{"compound": "ScCuAu4", "space_group": "P4/mmm, tetragonal", "method": "DFT (r2SCAN)", "interband part of Im ε(ω) at a photon energy of 0.5 eV": 31, "interband part of Im ε(ω) at a photon energy of 0.75 eV": 33, "interband part of Im ε(ω) at a photon energy of 1 eV": 28, "interband part of Im ε(ω) at a photon energy of 1.25 eV": 21, "interband part of Im ε(ω) at a photon energy of 1.5 eV": 22, "interband part of Im ε(ω) at a photon energy of 2 eV": 10}
{"compound": "SrTiIr2Al", "space_group": "I-4m2, tetragonal", "method": "DFT (r2SCAN)", "interband part of Im ε(ω) at a photon energy of 3 eV": 14, "interband part of Im ε(ω) at a photon energy of 5 eV": 7.1}
{"compound": "NiGe3P4", "space_group": "I-42m", "method": "DFT (r2SCAN)", "interband part of Im ε(ω) at a photon energy of 0.5 eV": 2.5, "interband part of Im ε(ω) at a photon energy of 0.75 eV": 3.9, "interband part of Im ε(ω) at a photon energy of 1 eV": 7.4, "interband part of Im ε(ω) at a photon energy of 1.25 eV": 12, "interband part of Im ε(ω) at a photon energy of 1.5 eV": 16, "interband part of Im ε(ω) at a photon energy of 2 eV": 16}
{"compound": "MgNi2Sn4", "space_group": "R-3m, rhombohedral", "method": "DFT (r2SCAN)", "interband part of Im ε(ω) at a photon energy of 0.5 eV": 77, "interband part of Im ε(ω) at a photon energy of 0.75 eV": 41, "interband part of Im ε(ω) at a photon energy of 1 eV": 26, "interband part of Im ε(ω) at a photon energy of 1.25 eV": 24, "interband part of Im ε(ω) at a photon energy of 1.5 eV": 20, "interband part of Im ε(ω) at a photon energy of 2 eV": 25}
{"compound": "Sn4PTe2Se", "space_group": "P2/m, monoclinic", "method": "r²SCAN+rVV10", "interband part of Im ε(ω) at a photon energy of 0.5 eV": 29, "interband part of Im ε(ω) at a photon energy of 0.75 eV": 9.0, "interband part of Im ε(ω) at a photon energy of 1 eV": 9.1, "interband part of Im ε(ω) at a photon energy of 1.25 eV": 28, "interband part of Im ε(ω) at a photon energy of 1.5 eV": 57, "interband part of Im ε(ω) at a photon energy of 2 eV": 49}
{"compound": "La3MgZn8", "space_group": "R3m, rhombohedral", "method": "DFT (r2SCAN)", "interband part of Im ε(ω) at a photon energy of 0.5 eV": 118, "interband part of Im ε(ω) at a photon energy of 0.75 eV": 92, "interband part of Im ε(ω) at a photon energy of 1 eV": 60, "interband part of Im ε(ω) at a photon energy of 1.25 eV": 47, "interband part of Im ε(ω) at a photon energy of 1.5 eV": 39, "interband part of Im ε(ω) at a photon energy of 2 eV": 24}
{"compound": "Pt2CuSn", "space_group": "I4/mmm, tetragonal", "method": "DFT (r2SCAN)", "interband part of Im ε(ω) at a photon energy of 0.5 eV": 17, "interband part of Im ε(ω) at a photon energy of 0.75 eV": 13, "interband part of Im ε(ω) at a photon energy of 1 eV": 14, "interband part of Im ε(ω) at a photon energy of 1.25 eV": 12, "interband part of Im ε(ω) at a photon energy of 1.5 eV": 11, "interband part of Im ε(ω) at a photon energy of 2 eV": 12}
{"compound": "Au3In", "space_group": "I4/mmm", "method": "DFT (r2SCAN)", "interband part of Im ε(ω) at a photon energy of 3 eV": 6.2, "interband part of Im ε(ω) at a photon energy of 5 eV": 4.5}
{"compound": "Pd2Pt8Zn", "space_group": "C2/m, monoclinic", "method": "DFT (r2SCAN)", "interband part of Im ε(ω) at a photon energy of 0.5 eV": 194, "interband part of Im ε(ω) at a photon energy of 0.75 eV": 120, "interband part of Im ε(ω) at a photon energy of 1 eV": 79, "interband part of Im ε(ω) at a photon energy of 1.25 eV": 51, "interband part of Im ε(ω) at a photon energy of 1.5 eV": 39, "interband part of Im ε(ω) at a photon energy of 2 eV": 24}
{"compound": "Ba2InSn7", "space_group": "P-4m2, tetragonal", "method": "DFT (r2SCAN)", "interband part of Im ε(ω) at a photon energy of 3 eV": 13, "interband part of Im ε(ω) at a photon energy of 5 eV": 5.2}
{"compound": "ScMgMo", "space_group": "P4/nmm, tetragonal", "method": "DFT (r2SCAN)", "interband part of Im ε(ω) at a photon energy of 0.5 eV": 77, "interband part of Im ε(ω) at a photon energy of 0.75 eV": 60, "interband part of Im ε(ω) at a photon energy of 1 eV": 43, "interband part of Im ε(ω) at a photon energy of 1.25 eV": 37, "interband part of Im ε(ω) at a photon energy of 1.5 eV": 28, "interband part of Im ε(ω) at a photon energy of 2 eV": 22}
{"compound": "HfPd7Ge2", "space_group": "I4/mmm, tetragonal", "method": "DFT (r2SCAN)", "interband part of Im ε(ω) at a photon energy of 3 eV": 14, "interband part of Im ε(ω) at a photon energy of 5 eV": 7.2}